compound	symmetry	case	method	result
CsOsBr6	R-3m	at 1 GPa	GAM	V/N 35.9 Å3/atom
BeSiN2(010)/trigonal GeO2(10-11) interface	-	-	r²SCAN+rVV10 with HSE06 band edges	valence-band edge of BeSiN2 above that of GeO2 0.891 eV; conduction-band edge of BeSiN2 above that of GeO2 1.96 eV
ZrTa3N6	P21/m	-	r2SCAN	bulk modulus B0 295 GPa
orthorhombic tantalum molybdenum antimonide (Ta6Mo5Sb)	Immm, orthorhombic	-	r2SCAN	lightness (L*) 80; CIE a* 1; b* value 2; C* (CIELAB color) 2
Na2NpO3	C2/m	-	r2SCAN	V/N 14.2 Å3/atom
monoclinic Br6H2Re	P2_1/c, monoclinic	-	r²SCAN+rVV10	principal EFG component Vzz at the Re site -23.1 ×10²¹ V/m²; asymmetry parameter of the electric field gradient at Re 0.07; abs(CQ) for Re 1082 MHz; highest ν_NQR(Re) 324 MHz; principal EFG component Vzz at the H site 0.46 ×10²¹ V/m²; asymmetry parameter of the electric field gradient at H 0.05
SrMgNiZn2	Imm2	-	r2SCAN	average atomic basin volume of strontium from Bader analysis 19.3 Å^3; average atomic basin volume of magnesium from Bader analysis 8.1 Å^3; average atomic basin volume of nickel from Bader analysis 24.7 Å^3; average atomic basin volume of zinc from Bader analysis 24.7 Å^3
Ta3Ti3In2	I4mm	-	r2SCAN	V/N 18.4 Å3/atom
orthorhombic CoPS	Pmn2_1, orthorhombic	-	PET-OMat-S (machine-learned potential)	shear modulus (VRH average) 103.6 GPa; modulus of elasticity (Hill average) 251.0 GPa; relative energy E_rel (reference: Pca21 structure) 19.30 meV atom⁻¹; Voigt-Reuss-Hill Poisson ratio ν_VRH 0.211; isotropic aggregate VP 7.551 km/s; transverse wave speed cT in a polycrystalline solid 4.568 km/s
D022 Al3V	-	under uniaxial strain of +0.8% in the [100] direction	HSE06	near-Fermi-level density of states (DOS, window half-width ≈ 0.2 eV) 0.143 states/eV per atom; strain energy per atom 0.583 meV atom⁻¹; uniaxial stress (tension positive) 1.617 GPa
Ag2V2O7	C2/m	-	r2SCAN	energy above the convex hull 59 meV atom⁻¹; cohesive energy 4.81 eV/atom; calculated density 4.41 g/cm^3
tetragonal radium actinium platinum oxide (RaAc2PtO5)	P4/mbm, tetragonal	-	r2SCAN	u_rms,∥c(O, 298 K) 0.092 Å; r.m.s. amplitude of thermal vibration of O transverse to the c-axis at T = 298 K 0.100 Å